## Na4Ni5O10 [P-1], (2-21) surface
r²SCAN results
E<sub>vac</sub> − E<sub>VBM</sub>: 4.51 eV

## Cu2 O4 Y1 [I4<sub>1</sub>/a], Cu–Y exchange defect, charge: 0
r²SCAN results
energy required to interchange two atoms on nearby lattice sites: 3.36 eV

## Ag5Zn [P4/mmm]
r²SCAN results
ρλ along the worst axis: 9.64 ×10⁻¹⁶ Ω m²

## Cs3 Er1 Pr2 Te6 [C2/m]
r2SCAN+rVV10 results
valence-band separation E<sub>v1</sub> − E<sub>v2</sub>: 0.00 eV

## Au1 H1 Rb2 [R-3m], at the lattice parameters of Cs<sub>2</sub>AuH
DD-PBE0 results
calculated min. direct gap: 4.025 eV

## Co1 Ta1 [R-3m], (01-12) face
r²SCAN results
surface formation energy: 2.97 J/m2

## Sr4SbPO [I4mm]
r2SCAN and r2SCAN+rVV10 results
remark: signs depend on the cell's orientation
electronic EO coefficient r<sub>13</sub>^el: 0.37 pm/V
electronic EO coefficient r<sub>33</sub>^el: -0.54 pm/V
electronic EO coefficient r<sub>51</sub>^el: 0.38 pm/V

## C<sub>15</sub>H<sub>12</sub>N<sub>4</sub> [P-1]
r2SCAN+rVV10 results
mean atomic volume: 9.6 Å3/atom

## Ba8 In2 Zn1 [C2/m]
r²SCAN results
nearest-neighbour Ba–In distance: 3.54 Å
nearest-neighbour Ba–Zn distance: 3.54 Å

## Na2Mg2F7 [Fd-3m]
r²SCAN results
imaginary part of the interband dielectric function at 0.5 eV: 7.3
imaginary part of the interband dielectric function at 0.75 eV: 1.6
imaginary part of the interband dielectric function at 1 eV: 0.62
imaginary part of the interband dielectric function at 1.25 eV: 0.56
imaginary part of the interband dielectric function at 1.5 eV: 0.27
imaginary part of the interband dielectric function at 2 eV: 0.15

## Au1 Pd3 Sc4 [R-3m]
r²SCAN results
bulk modulus K: 119 GPa

## Ca1 O14 P4 V3 [P2<sub>1</sub>/c]
r2SCAN+U shifted to the HSE06 gap results
direct absorption onset at α = 1 μm⁻¹: 4.69 eV
calculated optical absorption onset relative to E<sub>g</sub>: 0.66 eV
direct absorption onset at α = 10 μm⁻¹: 5.43 eV
α at 589 nm (direct transitions only): 0.00 per μm
ideal solar cell efficiency for a 0.5 μm thick absorber with direct absorption only: 0.0 %

## ordered TlBr<sub>0.8</sub>I<sub>0.2</sub> [C2/m]
OFR2 results
remark: doubtful
orientationally averaged effective hole mass (harmonic average): 0.458 m_e

## Sc3SiSe [P21/m]
r²SCAN results
bulk modulus (K): 71.2 GPa

## Zn1 Zr2 [I4/mmm]
r²SCAN results
L* value: 79
a* (CIELAB colour): 1
yellowness (b*): -1
C*<sub>ab</sub>: 1

## Cs3 Nb1 Se2 Te2 [Fmm2]
PBEsol+D3(BJ) results
mean atomic volume: 39.9 Å3/atom

## Ga2 Pt3 Sn1 [P2<sub>1</sub>/m]
r²SCAN results
Sn 5s orbital occupancy per atom: 1.4
normalized first moment of the occupied Sn 5s projected density of states about E<sub>F</sub>: -7.77 eV
Sn 5p orbital occupancy per atom: 2.4
normalized first moment of the occupied Sn 5p projected density of states about E<sub>F</sub>: -3.82 eV

## S3 Se1 Sn1 Zr1 [P1], substitutional tungsten impurity at the tin site (5-fold site), 1 of 4 replaced
rev-vdW-DF2 results
remark: doubtful: it includes the strain energy of another functional's geometry
energy of substitution: -0.67 eV

## Hf1 O4 Sn2 [P2<sub>1</sub>/c]
r2SCAN+rVV10 results
formation enthalpy: -2.45 eV/atom

## Ag1 Ni1 Ti1 [I4mm]
r²SCAN results
nearest-neighbour Ti–Ni distance: 2.51 Å
nearest-neighbour Ti–Ag distance: 2.69 Å

## Ho2 Lu1 N3 [P-3m1]
r²SCAN results
remark: 4f levels left out
ΔE<sub>hull</sub>: 4 meV/atom
ρ: 10.85 g/cm3

## Bi2 Ce1 Li1 [P4/nmm]
r2SCAN+rVV10 results
ΔE<sub>hull</sub>: 0.0 meV/atom
cohesive energy (E<sub>coh</sub>): 3.58 eV/atom
ρ: 8.56 g/cm3
formation enthalpy with spin-orbit coupling: -0.807 eV/atom

## Mg1 Ni2 O3 [Immm], (103) face, outermost layer Mg1 Ni2 O3, subsurface Mg1 Ni2 O3, from the bulk band edges
r2SCAN+U results
CBM depth below vacuum: 1.46 eV

## a-Zr–Si–Hf–Ti–O (12 at.% Zr, 11.7 at.% Si, 7.7 at.% Hf, 2 at.% Ti and 66.7 at.% O)
r2SCAN+rVV10 results
remark: a learned potential made the glass
κ<sub>min</sub> (Cahill-Pohl, 300 K): 0.97 W/(m·K)
high-temperature k<sub>min</sub> from the Cahill model: 1.1 W/(m·K)
longitudinal speed of sound: 5.21 km s⁻¹
S-wave velocity: 2.84 km s⁻¹

## TiPt4Zn3 [Pmma]
r²SCAN results
DOS(E<sub>F</sub>): 0.28 per eV per atom

## La1 Se2 [I4/mmm]
r2SCAN+rVV10 results
reflectance at a wavelength of 450 nm: 21 %
reflectance at a wavelength of 550 nm: 21 %
reflectance at a wavelength of 633 nm: 37 %
reflectance at a wavelength of 650 nm: 41 %

## O7 Sc2 Sn2 [P2<sub>1</sub>/c]
r2SCAN, of the electrons alone, at long wavelengths results
double refraction: 0.063
index of refraction (n): 1.960

## Co3 Ge2 Te2 [R-3m]
GGA-PBEsol results
formation enthalpy: 0.11 eV/atom

## C4 N1 Sc8 [R-3m]
r²SCAN results
principal component of the electric field gradient at the nitrogen site: -1.31 ×10²¹ V/m²
EFG asymmetry parameter η at the N site: 0.00
magnitude of e²qQ/h at the N site: 0.648 MHz
highest N NQR frequency: 0.486 MHz

## Na3 Pm2 Se6 Y1 [C2/m]
r2SCAN+rVV10 results
m<sub>e</sub>* along a: 0.45 m_e
electron m* (∥ b): 0.45 m_e
conduction-band effective mass normal to the (001) plane: 0.64 m_e

## CaNi5Si3 [Cmcm]
r²SCAN results
nearest-neighbour Ni–Si distance: 2.20 Å
nearest-neighbour Ca–Si distance: 3.08 Å

## La2Nb2N5 [C2/m]
r²SCAN results
N 2p orbital occupancy per atom: 4.0
normalized first moment of the occupied N 2p projected density of states about E<sub>F</sub>: -3.69 eV